DFT results

Q: What does DFT-r2SCAN give for Mo₂NiPt₃ (space group Cm, no. 8)?
A: The unit cell volume is 173.2 Å³ and the number of formula units Z is 2.

Task: estimate the DFT-r2SCAN result for Ba₃MgTe₄ (space group P6₃/mmc, no. 194).
Answer: unit cell volume 621.0 Å³ and number of atoms in the cell 16

Task: estimate the rev-vdW-DF2 result for La₃C₂ (space group P-3m1, no. 164).
Answer: unit cell volume (Z = 1) 124.0 Å³

Task: estimate the PET-MAD-S 1.6 (machine-learned potential) result for Ti₂ZrC₃ (space group P-3m1, no. 164).
Answer: unit cell volume 67.29 Å³ and number of formula units Z 1

Q: What does MACE-MPA-0 (machine-learned potential) give for TaNbN (space group P3m1, no. 156)?
A: The unit cell volume (Z = 1) is 40.11 Å³.

Task: estimate the DFT-r2SCAN result for Cs2Br2Cl3F (space group P3m1).
Answer: unit cell volume 362.1 Å³ and number of atoms in the cell 8

Task: estimate the r²SCAN+rVV10 result for SnGe₂Sb (space group I4₁/a, no. 88).
Answer: unit cell volume 1794 Å³ and number of atoms in the cell 64

Q: What does r²SCAN+rVV10 give for Sr₃Sc₂HfAs₆ (space group C2/m, no. 12)?
A: The unit cell volume is 595.9 Å³ and the number of formula units Z is 2.

Task: estimate the r²SCAN+rVV10 result for Cs₂SbBr₂Cl₄ (space group P4/mmm, no. 123).
Answer: unit cell volume (Z = 2) 576.4 Å³ and volume per atom 32.02 Å³

Q: What does DFT-PBEsol give for La₃Y₂ScO₆ (space group C2/m, no. 12)?
A: The unit cell volume is 476.9 Å³ and the number of formula units Z is 2.

Q: What does mBEEF give for TiBi (space group P2₁3, no. 198)?
A: The unit cell volume (8 atoms) is 169.5 Å³ and the volume per atom is 21.19 Å³.

Q: What does DFT-PBEsol give for AgTlGeF6 (space group F-43m)?
A: The unit cell volume (Z = 4) is 603.9 Å³.

Task: estimate the DFT-r2SCAN result for Nb₃Ru₆Ti₂Al (space group Immm, no. 71).
Answer: unit cell volume 358.0 Å³, number of atoms in the cell 24 and volume per atom 14.92 Å³

Q: What does r²SCAN+rVV10 give for NH₄Cl·NH₃ (space group Pca2₁, no. 29)?
A: The unit cell volume (40 atoms) is 500.4 Å³.

Q: What does DFT-r2SCAN give for Ag₂BiGaSe₄ (space group I-4, no. 82)?
A: The unit cell volume (Z = 2) is 452.9 Å³.

Q: What does r²SCAN+rVV10 give for SnWO₄ (space group C2/c, no. 15)?
A: The unit cell volume is 343.0 Å³ and the number of formula units Z is 4.